Calculated properties

crystal & space group & case & method & remark & result \\
\hline
MgZn$_2$As$_2$O$_8$ & P2$_1$/c, monoclinic & point defect Si$_{\mathrm{As}}$ & r²SCAN with HSE06 band edges & - & zero-phonon line (ZPL) for electron capture at q = 0 2.82 eV; lattice reorganization energy λ (e⁻ capture, initial q = 0) 1.01 eV; average phonon energy ⟨ħω⟩ for electron trapping at a defect of charge 0 75 meV; lower-bound estimate of the Huang–Rhys parameter S for electron trapping in charge state 0 13.5; classical barrier for nonradiative electron capture in the 0 charge state 0.81 eV; PL peak position for radiative electron capture by the 0 charge state 1.81 eV \\
ZnAl2Se4 & I-4 & Se on Zn's site & r²SCAN with HSE06 band edges & further charges may be stable & zero-phonon line for hole capture in charge state -2 2.04 eV; lattice reorganization energy λ (h⁺ capture, initial q = -2) 0.60 eV; peak photon energy emitted if hole capture by the -2 charge state is radiative 1.44 eV; free-to-bound emission linewidth at 300 K (hole capture in charge state -2) 0.43 eV \\
Ba2Mg(BO3)2 & R-3m & B vacancy & r²SCAN with HSE06 band edges & further charges may be stable & zero-phonon line (ZPL) for electron capture at q = -2 3.91 eV; lattice reorganization energy λ (e⁻ capture, initial q = -2) 1.00 eV; average phonon energy ⟨ħω⟩ for electron trapping at a defect of charge -2 49 meV; lower-bound estimate of the Huang–Rhys parameter S for electron trapping in charge state -2 20.2; classical barrier for nonradiative electron capture in the -2 charge state 2.13 eV; PL peak position for radiative electron capture by the -2 charge state 2.91 eV \\
α-Bi$_2$O$_3$ & P2$_1$/c, monoclinic & point defect v$_{\mathrm{O}}$, atomic position 4e: 0.28, 0.2, 0.21 & r²SCAN with HSE06 band edges & further charges may be stable & zero-phonon line for hole capture in charge state 0 2.07 eV; lattice reorganization energy λ (h⁺ capture, initial q = 0) 0.75 eV; average vibrational quantum for hole capture by a center of charge 0 30 meV; Huang–Rhys factor (lower bound) for hole capture in the 0 charge state 24.8; classical barrier ΔE$_b$ for non-radiative hole capture in the 0 charge state 0.58 eV; peak photon energy emitted if hole capture by the 0 charge state is radiative 1.32 eV \\
W$_3$ZrFr$_2$O$_{12}$ & C2, monoclinic & point defect O$_{\mathrm{i}}$ & r²SCAN with HSE06 band edges & - & zero-phonon line (ZPL) for electron capture at q = +1 2.80 eV; lattice reorganization energy λ (e⁻ capture, initial q = +1) 1.39 eV; average phonon energy ⟨ħω⟩ for electron trapping at a defect of charge +1 72 meV; lower-bound estimate of the Huang–Rhys parameter S for electron trapping in charge state +1 19.3; classical barrier for nonradiative electron capture in the +1 charge state 0.36 eV; PL peak position for radiative electron capture by the +1 charge state 1.42 eV \\
6H-ZnS & - & point defect Cu$_{\mathrm{Zn}}$, 2b site (1/3, 2/3, 0.83) & r²SCAN with HSE06 band edges & further charges may be stable & zero-phonon line (ZPL) for electron capture at q = 0 2.23 eV; lattice reorganization energy λ (e⁻ capture, initial q = 0) 0.23 eV; average phonon energy ⟨ħω⟩ for electron trapping at a defect of charge 0 32 meV; lower-bound estimate of the Huang–Rhys parameter S for electron trapping in charge state 0 7.2; classical barrier for nonradiative electron capture in the 0 charge state 4.31 eV; PL peak position for radiative electron capture by the 0 charge state 2.00 eV \\
TiSc$_2$CaO$_6$ & R3, rhombohedral & point defect N$_{\mathrm{O}}$, 9b position, fractional coordinates 0.02, 0.33, 0.12 & r²SCAN with HSE06 band edges & - & zero-phonon line (ZPL) for electron capture at q = 0 3.25 eV; lattice reorganization energy λ (e⁻ capture, initial q = 0) 1.19 eV; average phonon energy ⟨ħω⟩ for electron trapping at a defect of charge 0 60 meV; lower-bound estimate of the Huang–Rhys parameter S for electron trapping in charge state 0 19.9; PL peak position for radiative electron capture by the 0 charge state 2.06 eV \\
ordered Mg$_{0.5}$Cd$_{0.5}$O & Cm, monoclinic & point defect v$_{\mathrm{O}}$, position 2a, x/a = 0.31, y/b = 0, z/c = 0.46 & r²SCAN with HSE06 band edges & further charges may be stable & zero-phonon line for hole capture in charge state 0 1.24 eV; lattice reorganization energy λ (h⁺ capture, initial q = 0) 0.64 eV; average vibrational quantum for hole capture by a center of charge 0 35 meV; Huang–Rhys factor (lower bound) for hole capture in the 0 charge state 18.3; classical barrier ΔE$_b$ for non-radiative hole capture in the 0 charge state 0.14 eV; peak photon energy emitted if hole capture by the 0 charge state is radiative 0.60 eV \\
Ti$_4$BaO$_9$ & Pmmn, orthorhombic & point defect Cl$_{\mathrm{O}}$, atomic position 4e: 0.25, 0.6, 0.94 & HSE06 & further charges may be stable & zero-phonon line for hole capture in charge state 0 3.80 eV; lattice reorganization energy λ (h⁺ capture, initial q = 0) 0.88 eV; average vibrational quantum for hole capture by a center of charge 0 85 meV; Huang–Rhys factor (lower bound) for hole capture in the 0 charge state 10.3; classical barrier ΔE$_b$ for non-radiative hole capture in the 0 charge state 2.43 eV; peak photon energy emitted if hole capture by the 0 charge state is radiative 2.92 eV \\
P$_2$N$_6$H$_{10}$S & P2$_1$/c, monoclinic & point defect Si$_{\mathrm{N}}$, atomic position 4e: 0.01, 0.56, 0.24 & r²SCAN+rVV10 with HSE06 band edges & - & zero-phonon line (ZPL) for electron capture at q = 0 2.95 eV; lattice reorganization energy λ (e⁻ capture, initial q = 0) 1.68 eV; PL peak position for radiative electron capture by the 0 charge state 1.27 eV; FWHM at 300 K of the luminescence from electron capture by a centre of charge 0 0.84 eV \\
RhSbP & P21/c & O on P's site & r²SCAN with HSE06 band edges & - & zero-phonon line for hole capture in charge state 0 0.43 eV; lattice reorganization energy λ (h⁺ capture, initial q = 0) 0.14 eV; average vibrational quantum for hole capture by a center of charge 0 26 meV; Huang–Rhys factor (lower bound) for hole capture in the 0 charge state 5.4; classical barrier ΔE$_b$ for non-radiative hole capture in the 0 charge state 0.15 eV; peak photon energy emitted if hole capture by the 0 charge state is radiative 0.29 eV \\
Ag$_2$CaO$_4$ & I4$_1$/a, tetragonal & point defect v$_{\mathrm{O}}$ & r²SCAN with HSE06 band edges & - & zero-phonon line for hole capture in charge state 0 1.29 eV; lattice reorganization energy λ (h⁺ capture, initial q = 0) 0.19 eV; average vibrational quantum for hole capture by a center of charge 0 38 meV; Huang–Rhys factor (lower bound) for hole capture in the 0 charge state 4.9; classical barrier ΔE$_b$ for non-radiative hole capture in the 0 charge state 1.62 eV; peak photon energy emitted if hole capture by the 0 charge state is radiative 1.10 eV \\
hexagonal delafossite CuYO$_2$ & - & point defect Cu$_{\mathrm{Y}}$ & r²SCAN with HSE06 band edges & further charges may be stable & zero-phonon line for hole capture in charge state -2 2.06 eV \\
high-temperature GeS$_2$ & - & point defect v$_{\mathrm{Ge}}$, atomic position 4e: 0.34, 0.5, 0.7 & r²SCAN+rVV10 with HSE06 band edges & further charges may be stable & zero-phonon line for hole capture in charge state -2 2.23 eV; lattice reorganization energy λ (h⁺ capture, initial q = -2) 0.33 eV; average vibrational quantum for hole capture by a center of charge -2 32 meV; Huang–Rhys factor (lower bound) for hole capture in the -2 charge state 10.0; classical barrier ΔE$_b$ for non-radiative hole capture in the -2 charge state 2.79 eV; peak photon energy emitted if hole capture by the -2 charge state is radiative 1.91 eV \\
Sc$_2$SeS$_2$ & Immm, orthorhombic & point defect Mg$_{\mathrm{Sc}}$ & r²SCAN with HSE06 band edges & further charges may be stable & zero-phonon line (ZPL) for electron capture at q = 0 1.93 eV; lattice reorganization energy λ (e⁻ capture, initial q = 0) 0.45 eV; average phonon energy ⟨ħω⟩ for electron trapping at a defect of charge 0 31 meV; lower-bound estimate of the Huang–Rhys parameter S for electron trapping in charge state 0 14.7; classical barrier for nonradiative electron capture in the 0 charge state 1.21 eV; PL peak position for radiative electron capture by the 0 charge state 1.48 eV \\
monoclinic TiBa$_2$O$_4$ & - & point defect N$_{\mathrm{O}}$, atomic position 4e: 0.28, 0.01, 0.57 & r²SCAN with HSE06 band edges & further charges may be stable & zero-phonon line (ZPL) for electron capture at q = 0 3.20 eV; lattice reorganization energy λ (e⁻ capture, initial q = 0) 1.02 eV; average phonon energy ⟨ħω⟩ for electron trapping at a defect of charge 0 59 meV; lower-bound estimate of the Huang–Rhys parameter S for electron trapping in charge state 0 17.4; classical barrier for nonradiative electron capture in the 0 charge state 1.16 eV; PL peak position for radiative electron capture by the 0 charge state 2.18 eV \\
TiBi$_{12}$O$_{20}$ & I23, cubic & point defect N$_{\mathrm{O}}$, Wyckoff 8c, x = 0.19, y = 0.19, z = 0.19 & r²SCAN with HSE06 band edges & - & zero-phonon line (ZPL) for electron capture at q = 0 2.49 eV; lattice reorganization energy λ (e⁻ capture, initial q = 0) 1.04 eV; average phonon energy ⟨ħω⟩ for electron trapping at a defect of charge 0 34 meV; lower-bound estimate of the Huang–Rhys parameter S for electron trapping in charge state 0 30.9; classical barrier for nonradiative electron capture in the 0 charge state 0.51 eV; PL peak position for radiative electron capture by the 0 charge state 1.45 eV \\
Zn$_2$BaSi$_2$O$_7$ & Cmcm, orthorhombic & point defect Ni$_{\mathrm{Zn}}$ & r²SCAN with HSE06 band edges & - & zero-phonon line (ZPL) for electron capture at q = +1 3.77 eV; lattice reorganization energy λ (e⁻ capture, initial q = +1) 1.48 eV; average phonon energy ⟨ħω⟩ for electron trapping at a defect of charge +1 63 meV; lower-bound estimate of the Huang–Rhys parameter S for electron trapping in charge state +1 23.4; classical barrier for nonradiative electron capture in the +1 charge state 0.89 eV; PL peak position for radiative electron capture by the +1 charge state 2.29 eV \\
zircon-type VScO$_4$ & - & point defect F$_{\mathrm{O}}$ & r²SCAN with HSE06 band edges & further charges may be stable & zero-phonon line for hole capture in charge state 0 3.02 eV; lattice reorganization energy λ (h⁺ capture, initial q = 0) 1.06 eV; average vibrational quantum for hole capture by a center of charge 0 77 meV; Huang–Rhys factor (lower bound) for hole capture in the 0 charge state 13.7; classical barrier ΔE$_b$ for non-radiative hole capture in the 0 charge state 0.91 eV; peak photon energy emitted if hole capture by the 0 charge state is radiative 1.96 eV \\
Cd5TeS4 & I-4m2 & Te vacancy & r²SCAN+rVV10 with HSE06 band edges & - & zero-phonon line for hole capture in charge state +1 0.79 eV \\
Sr$_2$NO$_6$H$_3$ & P$\bar{6}$2m, hexagonal & point defect Li$_{\mathrm{i}}$ & r²SCAN with HSE06 band edges & - & zero-phonon line for hole capture in charge state 0 2.81 eV; lattice reorganization energy λ (h⁺ capture, initial q = 0) 1.47 eV; peak photon energy emitted if hole capture by the 0 charge state is radiative 1.34 eV; free-to-bound emission linewidth at 300 K (hole capture in charge state 0) 0.99 eV \\
LaSb$_3$Te$_6$ & P2$_1$/m, monoclinic & point defect Te$_{\mathrm{Sb}}$, atomic position 2e: 0.95, 0.25, 0.69 & r²SCAN+rVV10 with HSE06 band edges & - & zero-phonon line for hole capture in charge state 0 0.46 eV; lattice reorganization energy λ (h⁺ capture, initial q = 0) 0.20 eV; average vibrational quantum for hole capture by a center of charge 0 10 meV; Huang–Rhys factor (lower bound) for hole capture in the 0 charge state 20.9; classical barrier ΔE$_b$ for non-radiative hole capture in the 0 charge state 0.08 eV; peak photon energy emitted if hole capture by the 0 charge state is radiative 0.26 eV \\
PdSe$_2$ & P2$_1$/c, monoclinic & point defect v$_{\mathrm{Se}}$ & r²SCAN+rVV10 with HSE06 band edges & - & zero-phonon line for hole capture in charge state -1 0.74 eV; lattice reorganization energy λ (h⁺ capture, initial q = -1) 0.05 eV; peak photon energy emitted if hole capture by the -1 charge state is radiative 0.69 eV; free-to-bound emission linewidth at 300 K (hole capture in charge state -1) 0.12 eV \\
V$_2$O$_{11}$Se$_2$ & C2/c, monoclinic & point defect Va$_{\mathrm{O}}$, 8f lattice site located at 0.15, 0.12, 0.91 & r²SCAN with HSE06 band edges & further charges may be stable & zero-phonon line (ZPL) for electron capture at q = +1 2.15 eV; lattice reorganization energy λ (e⁻ capture, initial q = +1) 0.94 eV; average phonon energy ⟨ħω⟩ for electron trapping at a defect of charge +1 64 meV; lower-bound estimate of the Huang–Rhys parameter S for electron trapping in charge state +1 14.7 \\
AgMoO2(PO4) & P21/c & Cr on Mo's site, site 4e at 0.14 0.1 0.89 & r²SCAN with HSE06 band edges & further charges may be stable & zero-phonon line (ZPL) for electron capture at q = 0 1.69 eV; lattice reorganization energy λ (e⁻ capture, initial q = 0) 0.72 eV; average phonon energy ⟨ħω⟩ for electron trapping at a defect of charge 0 79 meV; classical barrier for nonradiative electron capture in the 0 charge state 0.32 eV; PL peak position for radiative electron capture by the 0 charge state 0.96 eV; FWHM at 300 K of the luminescence from electron capture by a centre of charge 0 0.59 eV \\
R-Nb$_2$O$_5$ & C2/m, monoclinic & point defect v$_{\mathrm{O}}$, 4i Wyckoff site with reduced coordinates (0.15, 0, 0.51) & HSE06 & further charges may be stable & zero-phonon line for hole capture in charge state +1 3.42 eV; lattice reorganization energy λ (h⁺ capture, initial q = +1) 0.52 eV; average vibrational quantum for hole capture by a center of charge +1 97 meV; Huang–Rhys factor (lower bound) for hole capture in the +1 charge state 5.3; classical barrier ΔE$_b$ for non-radiative hole capture in the +1 charge state 4.07 eV; peak photon energy emitted if hole capture by the +1 charge state is radiative 2.90 eV \\
LaSrSbTe & R3m, rhombohedral & point defect v$_{\mathrm{Te}}$ & r²SCAN+rVV10 with HSE06 band edges & further charges may be stable & zero-phonon line (ZPL) for electron capture at q = +2 0.47 eV; lattice reorganization energy λ (e⁻ capture, initial q = +2) 0.23 eV; average phonon energy ⟨ħω⟩ for electron trapping at a defect of charge +2 13 meV; lower-bound estimate of the Huang–Rhys parameter S for electron trapping in charge state +2 18.4; classical barrier for nonradiative electron capture in the +2 charge state 0.06 eV \\
TiAl$_4$O$_8$ & C2/m, monoclinic & point defect Cl$_{\mathrm{O}}$, 4i Wyckoff site with reduced coordinates (0.44, 0, 0.08) & r²SCAN with HSE06 band edges & further charges may be stable & zero-phonon line for hole capture in charge state 0 3.01 eV; lattice reorganization energy λ (h⁺ capture, initial q = 0) 0.86 eV; average vibrational quantum for hole capture by a center of charge 0 88 meV; Huang–Rhys factor (lower bound) for hole capture in the 0 charge state 9.7; classical barrier ΔE$_b$ for non-radiative hole capture in the 0 charge state 1.35 eV; peak photon energy emitted if hole capture by the 0 charge state is radiative 2.15 eV \\
ZrO$_2$ & Pca2$_1$, orthorhombic & point defect Co$_{\mathrm{i}}$ & r²SCAN with HSE06 band edges & further charges may be stable & zero-phonon line (ZPL) for electron capture at q = +2 2.91 eV; lattice reorganization energy λ (e⁻ capture, initial q = +2) 1.13 eV; average phonon energy ⟨ħω⟩ for electron trapping at a defect of charge +2 68 meV; lower-bound estimate of the Huang–Rhys parameter S for electron trapping in charge state +2 16.7; classical barrier for nonradiative electron capture in the +2 charge state 0.69 eV; PL peak position for radiative electron capture by the +2 charge state 1.77 eV \\
wolframite-type TaGaO$_4$ & P2/c, monoclinic & point defect W$_{\mathrm{Ta}}$ & DD-RSH-CAM & - & zero-phonon line for hole capture in charge state 0 4.21 eV; lattice reorganization energy λ (h⁺ capture, initial q = 0) 1.10 eV; average vibrational quantum for hole capture by a center of charge 0 86 meV; Huang–Rhys factor (lower bound) for hole capture in the 0 charge state 12.8; classical barrier ΔE$_b$ for non-radiative hole capture in the 0 charge state 2.20 eV; peak photon energy emitted if hole capture by the 0 charge state is radiative 3.11 eV \\
clinopyroxene MgGeO3 & C2/c & Ge on Mg's site, site 4e at 0 0.09 0.25 & r²SCAN with HSE06 band edges & further charges may be stable & zero-phonon line for hole capture in charge state 0 3.23 eV; lattice reorganization energy λ (h⁺ capture, initial q = 0) 1.20 eV; average vibrational quantum for hole capture by a center of charge 0 64 meV; Huang–Rhys factor (lower bound) for hole capture in the 0 charge state 18.8; peak photon energy emitted if hole capture by the 0 charge state is radiative 2.03 eV \\
SbS$_2$ & C2/m, monoclinic & point defect v$_{\mathrm{S}}$, 4i Wyckoff site with reduced coordinates (0.42, 0, 0.45) & r²SCAN+rVV10 with HSE06 band edges & - & zero-phonon line for hole capture in charge state -2 0.97 eV; lattice reorganization energy λ (h⁺ capture, initial q = -2) 0.60 eV; average vibrational quantum for hole capture by a center of charge -2 14 meV; Huang–Rhys factor (lower bound) for hole capture in the -2 charge state 41.9; classical barrier ΔE$_b$ for non-radiative hole capture in the -2 charge state 0.06 eV \\